Calculated properties

compound & symmetry & method & result \\
\hline
V3ZnLi2O8 & No. 159 & PBE+U & unit cell volume (Z = 2) 295.4 Å³ \\
Sr2HfRuO6 & P4/mmm & DFT (PBE) & volume of the unit cell (10 atoms) 133.6 Å³ \\
KNaZnO2 & C2/c & r2SCAN+D3(BJ) & unit cell volume 292.9 Å³; number of atoms in the cell 20; volume per atom 14.64 Å³ \\
Ca2InSbO6 & C2/m & r2SCAN meta-GGA & volume of the conventional unit cell (20 atoms) 252.8 Å³ \\
RuNb2S6 & No. 8 & r2SCAN meta-GGA & volume of the conventional unit cell 354.1 Å³; number of formula units Z 2; volume per atom 19.67 Å³ \\
Bi2SeS2 & No. 164 & r2SCAN meta-GGA & volume of the unit cell (Z = 1) 142.8 Å³ \\
PtIrCoFe & No. 123 & r2SCAN meta-GGA & unit cell volume (Z = 2) 106.6 Å³ \\
3R-TaS2 & R3m & PBE+D3(BJ) & cell volume (hexagonal axes) 168.3 Å³; number of atoms in the cell 9 \\
Pd2HfMg & No. 225 & r2SCAN meta-GGA & unit-cell volume 271.7 Å³; number of atoms in the cell 16 \\
PtRbO6Cl & No. 149 & optB88-vdW & volume of the unit cell (9 atoms) 135.8 Å³ \\
GaCoB & No. 51 & r2SCAN meta-GGA & unit cell volume (78 atoms) 872.0 Å³ \\
HfZrBi & P4/nmm & r2SCAN+rVV10 & cell volume 145.3 Å³; number of atoms in the cell 6 \\
MgNa2Ba & No. 225 & SCAN & unit cell volume 598.3 Å³; number of atoms in the cell 16 \\
W3FeV4 & No. 229 & HISS & cell volume V 218.6 Å³; number of formula units Z 2 \\
AgTiMg4 & No. 123 & AM05+SOC & unit cell volume 116.9 Å³; number of formula units Z 1 \\
K2PdH2 & I4/mmm & optB86b-vdW & volume of the unit cell (10 atoms) 202.5 Å³ \\